DFT results

SrRh2SiGe (Cm) by HISS -> volume of the conventional unit cell 546.1 Å³, number of formula units Z 6, volume per atom 18.20 Å³
VMn2Co3As3 (Pmmn) by r²SCAN -> cell volume V (Z = 2) 245.3 Å³
Zn4SnSe5 (R-3m) by PBEsol -> cell volume V (hexagonal axes) 604.9 Å³, number of formula units Z 3, volume per atom 20.16 Å³
Ag (metallic silver) (Fm-3m) by PET-OMat-S (machine-learned potential) -> cell volume (4 atoms) 71.45 Å³
LaMn2Al5 (I4/mmm) by PBEsol -> volume of the unit cell 270.0 Å³, number of atoms in the cell 16
KLi2P (Pmmn) by PET-OMAD-S+D3(BJ) (machine-learned potential) -> volume of the conventional unit cell (8 atoms) 157.1 Å³, volume per atom 19.64 Å³
2H-silver indium oxide by r²SCAN -> unit cell volume (Z = 2) 118.0 Å³
Bi5Ir3Mo12O48 (P1) by r²SCAN -> unit cell volume (68 atoms) 1285 Å³
Sr5Al6 (P-6m2) by r²SCAN -> unit cell volume 318.0 Å³, number of formula units Z 1
Ti2IrGa3 (P6_3/mmc) by r²SCAN -> cell volume 182.5 Å³, number of formula units Z 2
MoReSe4 (C2/m) by r2SCAN+rVV10 -> volume of the conventional unit cell (Z = 4) 492.3 Å³
nickelphosphide (trinickel phosphide) by r²SCAN -> unit cell volume 340.2 Å³, number of atoms in the cell 32
MoPd5Ag2 (I4/mmm) by PBEsol (remark: doubtful: it relaxed to a cell whose proportions differ from the given one's by over 8%) -> unit cell volume (Z = 2) 241.1 Å³
Pb2Ca2SbBiSe (I4mm) by PBEsol -> conventional cell volume (Z = 2) 457.3 Å³
La23RuO26(O2)11 (Pm) by r²SCAN -> volume of the conventional unit cell (Z = 1) 1109 Å³
Pd2PtNi12 (C2/m) by MACE-MPA-0 (machine-learned potential) -> volume of the unit cell (Z = 2) 361.2 Å³